Simulation summary

formula; symmetry; functional; K [GPa]
La-Co-Pt compound La6CoPt2; P2_1/c, no. 14; DFT (r2SCAN); 34.2
MgCoGe (magnesium cobalt germanide); P4/nmm, no. 129; DFT (r2SCAN); 89.3
RhSb2; P21/c; DFT (r2SCAN); 113
CaYIr6B4 (calcium yttrium iridium boride); Pmmm, no. 47; DFT (r2SCAN); 252